With r2SCAN, we obtain for orthorhombic perovskite CaOsO3 an absolute value of the spin moment μ_S at the Os site (SOC included) of 0.85 Bohr magnetons.
Calculations on Ca3Fe2Hf2SiO12 in I41/acd, No. 142 with r²SCAN+U yield an absolute value of the spin moment μ_S at the Fe site (SOC included) of 3.78 Bohr magnetons.
With r²SCAN+rVV10, we obtain for Ba2CrTaSe6 in C2/m, No. 12 an absolute value of the spin moment μ_S at the Cr site (SOC included) of 2.80 Bohr magnetons.
With r²SCAN+U, we obtain for Ac3Cu2MnO9 in P-3m1, No. 164 an absolute value of the spin moment μ_S at the Cu site (SOC included) of 0.75 Bohr magnetons and an absolute value of the spin moment μ_S at the Mn site (SOC included) of 2.69 Bohr magnetons.
Calculations on SrPa2F11 in Ibam, No. 72 with r2SCAN yield an absolute value of the spin moment μ_S at the Pa site (SOC included) of 0.34 Bohr magnetons and a net spin magnetic moment including spin–orbit interaction of 0.85 μB per formula unit.
With r2SCAN, we obtain for CoIr5 in Amm2, No. 38 an absolute value of the spin moment μ_S at the Co site (SOC included) of 2.10 Bohr magnetons.
Calculations on Hf2VPd4As4 in Pm with r2SCAN yield an absolute value of the spin moment μ_S at the V site (SOC included) of 1.69 Bohr magnetons and a net spin magnetic moment including spin–orbit interaction of 1.37 μB per formula unit.
With r²SCAN+rVV10, we obtain for CsKEu2Bi2 in P4mm, No. 99 an absolute value of the spin moment μ_S at the Eu site (SOC included) of 6.91 Bohr magnetons and a net spin magnetic moment including spin–orbit interaction of 13.98 μB per formula unit.
With r²SCAN+U, we obtain for Cs2PuI4Cl2 in C2/m, No. 12 an absolute value of the spin moment μ_S at the Pu site (SOC included) of 3.84 Bohr magnetons.
Calculations on HfCo4Ag in F-43m with r2SCAN yield an absolute value of the spin moment μ_S at the Hf site (SOC included) of 0.39 Bohr magnetons, an absolute value of the spin moment μ_S at the Co site (SOC included) of 1.74 Bohr magnetons and a net spin magnetic moment including spin–orbit interaction of 5.75 μB per formula unit.
With r²SCAN+U, we obtain for GdYb2VO6 in C2/m an absolute value of the spin moment μ_S at the Gd site (SOC included) of 6.78 Bohr magnetons, an absolute value of the spin moment μ_S at the Yb site (SOC included) of 0.43 Bohr magnetons, an absolute value of the spin moment μ_S at the V site (SOC included) of 0.91 Bohr magnetons and a net spin magnetic moment including spin–orbit interaction of 7.20 μB per formula unit.
With r²SCAN+U, we obtain for YFeTeO6 in P-31c, No. 163 an absolute value of the spin moment μ_S at the Fe site (SOC included) of 4.02 Bohr magnetons.